Formula & Theory & Remark & Result \\
\hline
solid PdZn & r²SCAN & - & relative volume of formation -5.14 %; formation energy -116.2 kJ/mol; energy relative to competing phases -46 kJ/mol; modulus of elasticity in tension 163 GPa; volume modulus of elasticity 160 GPa; shear modulus (μ) 61 GPa \\
Pd-alloyed Cu9Al4 (Pd site fraction 4/36 on the Cu sublattice) & r²SCAN & - & relative volume of formation -3.70 %; formation energy -0.303 eV/atom; energy relative to competing phases 0.021 eV/atom \\
solid CuBi & r²SCAN & - & relative volume of formation -6.84 %; formation energy 16.32 kJ/mol; energy relative to competing phases 16.4 kJ/mol; modulus of elasticity in tension 28.6 GPa; volume modulus of elasticity 36 GPa; shear modulus (μ) 10 GPa \\
Co3Sn2 & r²SCAN & - & relative volume of formation -12.1 %; formation energy 13.95 kJ/mol; energy relative to competing phases 18.5 kJ/mol \\
NiSb with Ag substituted for 5 of the 10 Ni atoms and Bi for 5 of the 10 Sb atoms & r²SCAN & it fails the test of stability & relative volume of formation -10.50 %; formation energy -0.0330 eV/atom; energy relative to competing phases 0.0945 eV/atom \\
Cu-alloyed Pd2In (Cu site fraction 6/16 on the Pd sublattice) & r²SCAN & - & relative volume of formation -10.75 %; formation energy -0.3844 eV/atom; energy relative to competing phases 0.0507 eV/atom \\
Au-alloyed PdSn3 (Au site fraction 2/8 on the Pd sublattice) & r²SCAN & - & relative volume of formation -4.56 %; formation energy -0.239 eV/atom; energy relative to competing phases 0.028 eV/atom \\
NiGa5 & r²SCAN & - & relative volume of formation -11.26 %; formation energy -88.50 kJ/mol; energy relative to competing phases 14.52 kJ/mol; modulus of elasticity in tension 136.400 GPa; volume modulus of elasticity 91.3 GPa; shear modulus (μ) 54.5 GPa \\